Within r²SCAN, Lu3Mg2AlTi2O12 (space group I4_1/acd) is found to have a mean atomic volume of 11.5 Å³ per atom. Ca2PtO4 (space group Cmmm) (pressurized to 6 GPa) was studied in vdW-DF2, where its calculated electronic band gap equals 1.44 eV. Within r²SCAN, Pb2TiSnO6 (space group Fm-3m) is found to have a lattice parameter a of 8.011 angstrom, a ρ_calc of 8.746 g cm⁻³ and a mean nearest-neighbour (NN) spacing of 2.142 angstrom. Holes in the valence band of Mg2Si2As3P (space group C2) was studied in HSE06 + spin-orbit coupling, where its thermoelectric power at 900 K and a carrier density of 1e+18 cm⁻³ equals 687 μV/K, its thermoelectric power at 900 K and a carrier density of 1e+19 cm⁻³ equals 491 μV/K, its thermoelectric power at 900 K and a carrier density of 1e+20 cm⁻³ equals 306 μV/K and its thermoelectric power at 900 K and a carrier density of 1e+21 cm⁻³ equals 151 μV/K. MnFeCoSi (space group F-43m) was studied in HSE06, where its calculated single-spin-channel band gap equals 2.52 eV. Ni2Si3 (space group P6_3/mmc) was studied in r2SCAN, from the Fermi surface, where its mean free-carrier plasma frequency ω_pl equals 6.37 eV. Within r2SCAN+rVV10, Ti2Pt2S3Se5 (space group Pm) is found to have a ΔH_f of -0.92 eV/atom. Within PET-OMAD-S (machine-learned potential), Ti4Pt4In2BiSb (space group I-4) (+4.5% uniaxial deformation along [110], cell otherwise fixed) is found to have an energy relative to the unstrained structure of 25.07 meV per atom and a σ_uniaxial (tensile > 0) of 8.671 GPa. NbRuCo4 (space group F-43m) was studied in PBEsol+DMFT, where its largest local d moment surviving at long times in the paramagnet equals 0.523 Bohr magnetons and its maximum instantaneous local moment of a d shell equals 1.742 Bohr magnetons. A dilute Si solute in L12 Pt3Ag (space group Pm-3m) was studied in r²SCAN (remark: it replaces Ag; with a chemical potential of -0.16 eV for the replaced atom), where its solution energy referenced to the solute's elemental chemical potential equals -1.25 eV. Ca2CoAl4Ge2 (space group I4/mmm) was studied in r²SCAN, where its rigidity modulus equals 53.8 GPa, its Young's modulus equals 130 GPa, its ν equals 0.21, its ρ_calc equals 3.85 g cm⁻³, its bulk modulus −V(∂P/∂V) equals 74.3 GPa and its universal anisotropy index A^U equals 0.12. Neutral antisite Ga on the Sc sublattice (13-fold site) in Sc6NiGa2 (space group P-62m) (27-atom supercell) was studied in r2SCAN+rVV10 (remark: doubtful), where its net spin magnetic moment per cell equals 8.398 Bohr magnetons. RbYSeTe (space group R3m) was studied in SevenNet-0 (machine-learned potential), where its lowest ω_opt(Γ) (< 0 if imaginary) equals 54.09 cm⁻¹. BaSrHg2Pb2 (space group P3m1) was studied in r²SCAN, where its d_NN(Hg–Pb) equals 3.01 angstrom, its d_NN(Sr–Hg) equals 3.35 angstrom and its d_NN(Ba–Pb) equals 3.51 angstrom. AgIn3As2S2 (space group P-4m2) was studied in HSE06, where its calculated minimum direct band gap equals 0.68 eV and its calculated band gap with SOC equals 0.62 eV. Within r²SCAN, L12 FePt3 is found to have a principal EFG component V_zz at the Fe site of 1.19 ×10²¹ V/m² and a quadrupole asymmetry parameter for iron of 0.00.